Simulation summary

r²SCAN+rVV10 shifted to the HSE06 gap predicts that C20H16Cl2N4O8Pt [P-1, no. 2] has a refractive index at 589 nm for light polarized at 54° to a of 1.61, a refractive index at 589 nm at 38° to the c axis of 2.07 and a real part of the refractive index at 589 nm with the electric field 24° off the b axis of 2.22. DFT (r2SCAN) predicts that Tm2ZrN3 [P-3m1, no. 164] has an incompressibility of 215 GPa. DFT (r2SCAN) gives a neutral Pt vacancy in Pt2B [Fddd] (24-atom cell, B-rich) a ΔEf of 1.18 eV. DFT (r2SCAN) gives the (1 0 0) face of Sc3HfSiO4(AsO4)3 [P-4m2, no. 115] a surface energy per unit area of 0.77 J/m2. DFT (r2SCAN) gives Na3In2RhO6 [C2/m, no. 12] an electric field gradient Vzz at In of 5.96 ×10²¹ V/m², a ηQ(In) of 0.08, a magnitude of CQ(In) of 111 MHz, a position of the highest-frequency peak in the indium NQR spectrum of 18.5 MHz, an electric field gradient Vzz at Rh of -1.98 ×10²¹ V/m² and a ηQ(Rh) of 0.16. DFT (r2SCAN) gives LaRh5P2 [Immm, no. 71] a magnetic moment of 0.00 μB/atom. DFT (r2SCAN) gives Ni7PtSi8 [P-1, no. 2] (absolute temperature 300 K) (remark: metallic, and in good metals electrons carry most of the heat; the lattice part leaves out scattering by electrons, so may be too high) a phonon thermal conductivity along the a axis of 5.1 W/m-K, a phonon thermal conductivity along b of 5.1 W/m-K and a lattice thermal conductivity along the c axis of 4.7 W/m-K. DFT (r2SCAN) predicts that ordered BaMg2Ga1.5Al0.5 [P-4m2, no. 115] has a ΔEf of -0.26 eV/atom. DFT (r2SCAN) gives ZrNiSb [Pnma] a ΔEf of -0.69 eV/atom. r²SCAN+rVV10 predicts that KFeSe2 [C2/c, no. 15] has a magnetic moment of 0.00 μB/atom. hybrid DFT (HSE06) predicts that YCuW2O8 [P-1, no. 2] has a cell parameter a of 5.032 angstrom, a lattice parameter b of 6.056 angstrom, a c-axis lattice parameter of 6.031 angstrom, a mass density of 6.888 g/cm³, a mean NN distance of 1.866 angstrom and a shortest center-to-vertex distance in the O coordination polyhedron of 1.770 angstrom. HISS predicts that WTiMo2S8 [P3m1] has a density of states within about 0.4 eV of the Fermi energy of 0.075 states/eV per atom. r²SCAN+rVV10 predicts that BaAu2GeS4 [I222, no. 23] has a dE_g/dP of -132 meV/GPa, a calculated volumetric deformation potential of the energy gap of 4.73 eV, a calculated direct band gap deformation potential ∂Eg,dir/∂ln V of 5.29 eV and a bulk modulus B of 35.8 GPa. r²SCAN+rVV10 predicts that MgMnIn4Se8 [R3m, no. 160] has a shear modulus μ of 20.4 GPa, a Young's modulus of elasticity of 55.2 GPa, a Poisson coefficient of 0.35, a mass density of 5.44 g/cm³, a bulk modulus B of 61.9 GPa and a universal anisotropy index A^U of 2.0. r²SCAN+U+rVV10 predicts that Co2Sb2O5 [P2_1/c, no. 14] has a ΔEf of -1.26 eV/atom. hybrid DFT (HSE06) gives hafnium-site strontium adjacent to hafnium-site strontium (Sr_Hf–Sr_Hf) in ferroelectric orthorhombic hafnium oxide (remark: the host may rearrange around Sr_Hf–Sr_Hf(+2)) an ε(2+/0) − Ev of 0.65 eV and an Ec − ε(2+/0) of 5.44 eV. DFT (LDA) predicts that titanium orthosilicate [I-4m2, no. 119] (remark: doubtful) has an average electron effective mass of 1.02 m0. PBEsol+U predicts that the neutral oxygen vacancy (V_O) in americium dioxide [Fm-3m, no. 225] (24-atom supercell) has a total magnetization of the cell of 42 μ_B and a largest local spin magnetic moment μ_spin of 5.211 μ_B. LAK predicts that the (1 1 0) face of ordered Ge0.4Si0.6 [C2/c, no. 15] (H-terminated 9.4 Å slab) has a surface ionization potential (IP) of 4.97 eV. HSE06 + SOC gives MgS0.9375Te0.0625/ZnSe on GaAs(001) a band offset CBM(ZnSe) − CBM(MgS0.9375Te0.0625) of -0.492 eV, a band offset VBM(MgS0.9375Te0.0625) − VBM(ZnSe) of -0.821 eV, a calculated Eg(MgS0.9375Te0.0625) of 3.63 eV and a calculated Eg(ZnSe) of 2.32 eV. hybrid DFT (HSE06) gives ordered Sc0.5Ga0.5N [P2/m, no. 10] (-2.4% isotropic strain within the (100) plane) a calculated band-gap energy of 2.49 eV. r²SCAN + SOC gives mobile holes (h⁺) in In3AsP2 [Cc, no. 9] (remark: The undoped crystal's own electrons and holes change the coefficient by 10 μV/K or more up to 10¹⁸ per cm³ at 900 K, and the second set's often at heavier doping and lower temperature too. Those values hang on the gap, and on giving electrons and holes the same relaxation time. r2SCAN usually makes a gap too narrow. HSE06 gives these bands a gap of 1.02 eV) a (S²σ/τ)_max at room temperature of 11 ×10¹⁰ W/(m K² s), a (S²σ/τ)_max at T = 600 K of 36 ×10¹⁰ W/(m K² s) and a (S²σ/τ)_max at T = 900 K of 63 ×10¹⁰ W/(m K² s). DFT (r2SCAN) gives Ba2PdSn2 [C2/m] a CIE L* of 73, a CIE 1976 a* coordinate of 3, a CIELAB yellow-blue coordinate b* of 0.00 and a CIELAB chroma of 3. r²SCAN shifted to the HSE06 gap + SOC gives BiI2Br [C2/m] a calculated absorption onset relative to the band gap of 0.15 eV, a direct absorption edge (α = 10 μm⁻¹) of 2.34 eV, a direct optical absorption coefficient α at λ = 589 nm of 1.8 per μm and a theoretical maximum power conversion efficiency of a 0.5 μm thick solar cell from direct absorption of 18.6 %. DFT (PBEsol) gives barium yttrium oxide [Fd-3m, no. 227] (+2.25% isotropic strain within the (110) plane) (remark: without LO-TO splitting) an ω_max(Γ) of 541 1/cm. DFT (r2SCAN) predicts that Sc4PtCd [F-43m, no. 216] has a magnetic moment of 0.23 μB/atom. r²SCAN+U predicts that SrCr2(SeO3)4 [P2/m, no. 10] has an electric field gradient Vzz at Sr of 2.59 ×10²¹ V/m², a ηQ(Sr) of 0.91, a magnitude of CQ(Sr) of 19.1 MHz and a position of the highest-frequency peak in the strontium NQR spectrum of 2.96 MHz. hybrid DFT (HSE06) predicts that PaMo5O16 [P2, no. 3] has a largest absolute integrated magnetization in any Mo atomic sphere of 0.42 μ_B. r²SCAN + SOC gives conduction electrons in NbSiSb [P4/nmm, no. 129] (remark: The undoped crystal's own electrons and holes change the coefficient by 10 μV/K or more up to 10²¹ per cm³ at 300 K, up to 10²¹ at 600 K and up to 10²¹ at 900 K, and the second set's often at heavier doping and lower temperature too. Those values hang on the overlap, and on giving electrons and holes the same relaxation time. HSE06 gives these bands no gap) a S at carrier concentration 1e+18 cm⁻³ and T = 900 K of -8 uV/K, a S at carrier concentration 1e+19 cm⁻³ and T = 900 K of -8 uV/K, a S at carrier concentration 1e+20 cm⁻³ and T = 900 K of -9 uV/K and a S at carrier concentration 1e+21 cm⁻³ and T = 900 K of -12 uV/K. DFT (r2SCAN) predicts that the (1 1 1) face of yttrium carbonate [I2_13, no. 199] (terminated by 3 O over 3 O, 3 O and 3 C and, on the other side, terminated by 3 O over 3 O and YC3O3) has an average surface formation energy of 0.63 J/m2, an energy of filled surface states above the top of the valence band of 1.23 eV, an unoccupied surface-state position below the conduction band edge of 0.35 eV and a mean tensile surface stress τ (in-plane average) of 0.7 N/m. DFT (r2SCAN) gives the (10-10) surface of Be15Al4O21 [P31m] a surface ionization potential (IP) of 7.02 eV. r²SCAN+D3(BJ) predicts that gallium-site ruthenium (Ru_Ga) in gallium(II) sulfide [R-3m, no. 166] (1 in every 14 substituted) has a total magnetization of the cell of 1 μ_B and a largest local spin magnetic moment μ_spin of 0.586 μ_B.